actinium nickel oxide Ac$_{2}$NiO$_{4}$ in I4/mmm, #139 | r2SCAN+U+rVV10 | net magnetic moment 0.00 μB/formula unit
Ni-Co-Ru compound Ni$_{2}$Co$_{5}$Ru$_{3}$ in Amm2, #38 | GGA-PBEsol (remark: another spin order may be lower) | net magnetic moment 6.20 μB/formula unit
α-sodium metathioantimonite | HSEsol | net magnetic moment 0.00 μB/formula unit
CuFe2Se4 in C2/m | HISS (remark: doubtful: it relaxed to a cell whose proportions differ from the given one's by over 8%; another spin order may be lower) | net magnetic moment 5.00 μB/formula unit